DFT results

formula & symmetry & method & result \\
\hline
hexagonal dinickel silicide & - & PBEsol & volume of the conventional unit cell 63.72 Å³; number of atoms in the cell 6; volume per atom 10.62 Å³ \\
TiRuSi & P-62m & PBEsol & cell volume V (Z = 3) 125.7 Å³ \\
BaCo2Ge2 & I4/mmm & PBEsol & unit cell volume (10 atoms) 188.0 Å³ \\
ZrTa2C3 & C2/c & PET-OMat-S (machine-learned potential) & cell volume (24 atoms) 281.8 Å³ \\
Sc3Co2Cd & P4/mmm & r2SCAN & unit cell volume 106.3 Å³; number of formula units Z 1; volume per atom 17.71 Å³ \\
CsSrDySe3 & P2_1/c & r2SCAN & unit cell volume (Z = 4) 777.8 Å³; volume per atom 32.41 Å³ \\
ordered Mg0.125Cd0.375Zn0.5O & P3m1 & MACE-MPA-0 (machine-learned potential) & cell volume V (16 atoms) 223.9 Å³ \\
MgPt2Si & P-6m2 & r2SCAN & unit cell volume (4 atoms) 67.28 Å³ \\
Cd3S2Se & P3m1 & MACE-MPA-0 (machine-learned potential) & cell volume (Z = 2) 330.8 Å³; volume per atom 27.57 Å³ \\
neptunium tetrafluoride & C2/c & r2SCAN+U & unit cell volume (60 atoms) 918.6 Å³; volume per atom 15.31 Å³ \\
CoRuAu4Al3 & Cmcm & r2SCAN & volume of the conventional unit cell 532.1 Å³; number of formula units Z 4; volume per atom 14.78 Å³ \\
Ti6Ga2Ge4C3 & C2/c & r2SCAN & volume of the unit cell 873.0 Å³; number of formula units Z 4; volume per atom 14.55 Å³ \\